Simulation summary

| compound | symmetry | case | method | remark | result | experiment |
|---|---|---|---|---|---|---|
| rock-salt ThC | Fm-3m | - | HSE | - | D_calc 10.57 g cm⁻³; energy relative to competing phases 11 meV atom⁻¹ | density 10.6 g/cm³ (cubic, 298 K) |
| Bi₆S₂Se₂Te₅ | C2/m, No. 12 | - | r2SCAN+D3(BJ) | - | directionally averaged hole effective mass (harmonic mean) 0.242 m0 | - |
| La₂MnScS₅ | Cmc2₁, No. 36 | - | r²SCAN | - | magnetic moment per atom 0.00 Bohr magnetons per atom | - |
| Sc2O2S | P63/mmc | - | r2SCAN with HSE06 band edges | - | p-type doping limit above the VBM -0.02 eV; n-type pinning energy below the conduction band minimum -0.51 eV | - |
| Zn(IO3)2 | P21 | - | r²SCAN | signs depend on the cell's orientation | EO coefficient r41 0.20 pm/V; EO coefficient r52 -0.06 pm/V | - |
| Ta₆Si₅ | Ibam, No. 72 | - | r²SCAN | - | interband contribution to ε_2 at 0.5 eV 86; interband contribution to ε_2 at 0.75 eV 48; interband contribution to ε_2 at 1 eV 41; interband contribution to ε_2 at 1.25 eV 32; interband contribution to ε_2 at 1.5 eV 28; interband contribution to ε_2 at 2 eV 19 | - |
| a-In–Ga–Zn–O (14.3 at.% In, 14.3 at.% Ga, 14.3 at.% Zn and 57.1 at.% O) | - | Pt dopant on an In site | HSE | this method failed its lab check; a learned potential made the glass | standard deviation of the (+1/0) charge transition level above the VBM across sites 0.61 eV; standard deviation of the (0/-1) charge transition level above the VBM across sites 0.39 eV; standard deviation of the (-2/-3) charge transition level above the VBM across sites 0.34 eV | - |
| C12H8FN3 | P-1 | - | HSE | - | calculated energy gap 3.24 eV | - |
| Rb₃Pr₃P₄S₁₆ | P1̄, No. 2 | N dopant on a S site, on the 2i (0.45, 0.1, 0.38) site | HSE | 4f levels left out | charge-state transition level (+/−) referenced to the VBM 0.96 eV; charge-state transition level (+/−) under the CBM 2.31 eV | - |
| CaHf2WO8 | Cmmm | - | r²SCAN | - | average LO phonon energy 77 meV | - |
| Mg2SnO4 | P4122 | - | r²SCAN | - | root-mean-square displacement of magnesium along the c axis at 298 K 0.071 Å; Mg RMS displacement ⊥ c at 298 K 0.071 Å; root-mean-square displacement of tin along the c axis at 298 K 0.058 Å; Sn RMS displacement ⊥ c at 298 K 0.057 Å; root-mean-square displacement of oxygen along the c axis at 298 K 0.070 Å; O RMS displacement ⊥ c at 298 K 0.070 Å | - |
| ordered Sn₀.₁₂₅Ge₀.₈₇₅ | P4̄3m, No. 215 | Sn 3d core level, reference: white tin, in space group 141 | r²SCAN | - | binding energy with respect to E_F 485.16 eV; ΔBE 0.26 eV; initial-state contribution to the core-level shift -0.03 eV; final-state part of the XPS binding energy shift 0.28 eV | - |
| K₂SnF₆ | P3̄1m, No. 162 | - | r2SCAN+D3(BJ)-ATM | - | lowest optical-branch frequency at the BZ center (negative for an imaginary mode) -48.00 cm^-1; average electronic part of the relative permittivity 1.913; isotropically averaged refractive index n(λ → ∞) 1.383; extraordinary minus ordinary refractive index -0.006 | - |
| Ag₄Au₃In₂ | P1̄, No. 2 | - | r²SCAN | - | partial DOS of Ag 4d states at E_F per eV and Ag atom 0.045; partial DOS of Au 5d states at E_F per eV and Au atom 0.073; partial DOS of In 5s states at E_F per eV and In atom 0.12; partial DOS of In 5p states at E_F per eV and In atom 0.40 | - |
| ScO₂ | C2/m, No. 12 | Mg dopant on a Sc site, 1 in every 8 substituted | r²SCAN | - | lattice parameter along the a axis 6.502 Å; unit-cell parameter b 3.334 Å; c lattice constant 5.871 Å; average distance from the dopant site to its 7 nearest neighbors 2.192 Å; volume change per atom 0.059 % | - |
| LaGeBi | Cmcm, No. 63 | - | r2SCAN+rVV10 | - | zz component of the La electric-field-gradient tensor in its principal axis system -3.92 ×10²¹ V/m²; lanthanum electric field gradient (EFG) asymmetry parameter 0.05; magnitude of the La quadrupole coupling constant 19.5 MHz; highest La NQR frequency 4.19 MHz; zz component of the Ge electric-field-gradient tensor in its principal axis system -10.5 ×10²¹ V/m²; germanium electric field gradient (EFG) asymmetry parameter 0.18 | - |
| RbTlSc₂Se₄ | P6̄m2, No. 187 | using the RbTlSc₂S₄ cell parameters | GAM | - | K_0 65 GPa | - |
| Ti5Co4Ni | P4/mmm | - | r²SCAN | - | plasma energy ħω_p 3.69 eV; rms band velocity at the Fermi level 3.18 ×10⁵ m/s; resistivity–mean free path product (ρλ) 12.2 ×10⁻¹⁶ Ω m²; lowest Drude plasma frequency 1.44 eV; largest principal plasma frequency 4.40 eV; ρλ product along the best axis 8.72 ×10⁻¹⁶ Ω m² | - |
| Nb₃AsN | Cmcm, No. 63 | - | r²SCAN | - | optical reflectivity R at 450 nm 55 %; optical reflectivity R at 550 nm 55 %; optical reflectivity R at 633 nm 57 %; optical reflectivity R at 650 nm 59 % | - |
| La₂IrO₅(2 1 0) surface | I4/m, No. 87 | top layer LaO, then IrO₃, from the bulk band edges | r²SCAN | - | surface electron affinity 3.85 eV | - |
| ordered Hf₀.₅Zr₀.₅O₂ | Pc, No. 7 | La dopant on a Hf site adjacent to a La dopant on a Hf site, ordered mixed crystal | PBE0 | the host may rearrange around La_Hf–La_Hf(+2); La_Hf–La_Hf can rearrange into a lower defect; the host may rearrange around La_Hf(+1) | binding energy of the complex (La_Hf (q = +1) + La_Hf (q = +1) → (La_Hf-La_Hf) (q = +2), positive if bound) 0.41 eV | - |
| Ba₂SrWO₆ | Pn3̄, No. 201 | - | r²SCAN | - | calculated direct gap E_g^dir 3.31 eV; calculated fundamental gap including spin–orbit effects 3.29 eV | - |
| Fe₂AlGe | Fm3̄m, No. 225 | - | r²SCAN | - | volume scaling exponent of the magnetic moment 6.66; bulk modulus −V(∂P/∂V) 114 GPa | - |
| ScZrSn | P4/nmm, No. 129 | - | r²SCAN | - | minimum Sc–Sn interatomic distance 3.01 Å; shortest Zr–Zr distance 3.01 Å | - |
| wurtzite InAs | - | -1.6% uniaxial strain parallel to [0001] | r²SCAN | - | lowest optical-branch frequency at the BZ center (negative for an imaginary mode) 40.39 cm^-1 | - |
| ZrSe₂O₆ | P3̄m1, No. 164 | +1.5% (0001) biaxial strain | SCAN+rVV10 | - | calculated energy gap 4.30 eV | - |
| VW₇ | Im3̄m, No. 229 | - | r2SCAN+rVV10, with independent particles | - | optical constant k of the film at 248 nm 3.39; index of refraction of the film at 248 nm 3.40 | - |
| ordered TiGe₀.₂₅Si₁.₇₅ | I2₁2₁2₁, No. 24 | - | r²SCAN | - | one-dimensional r.m.s. amplitude of vibration of titanium atoms at 0 K 0.038 Å; one-dimensional r.m.s. amplitude of vibration of germanium atoms at 0 K 0.038 Å; one-dimensional r.m.s. amplitude of vibration of silicon atoms at 0 K 0.049 Å | - |
| Fe₈Ti₃O₁₆ | Cc, No. 9 | - | r2SCAN+U | the magnetic order is undecided | largest site-resolved magnetic moment 3.88 Bohr magnetons; net magnetization 0.00 T; lowest energy among non-FM spin configurations, referenced to FM -59.8 meV per magnetic atom | - |
| SrCuZn₂Ge | I4mm, No. 107 | - | r²SCAN | - | modulus of rigidity (G) 39.3 GPa; E 99.1 GPa | - |
| Ba₂GeS₄ | P2₁/m, No. 11 | p-type conduction | r2SCAN with spin–orbit coupling | - | Seebeck coefficient α for a doping density of 1e+18/cm³ at 300 K 564 μV K⁻¹; Seebeck coefficient α for a doping density of 1e+19/cm³ at 300 K 368 μV K⁻¹; Seebeck coefficient α for a doping density of 1e+20/cm³ at 300 K 182 μV K⁻¹; Seebeck coefficient α for a doping density of 1e+21/cm³ at 300 K 42 μV K⁻¹ | - |
| Ba₂AlSi₃ | Imm2, No. 44 | - | GGA-PBEsol | - | lowest optical-branch frequency at the BZ center (negative for an imaginary mode) 94.46 cm^-1 | - |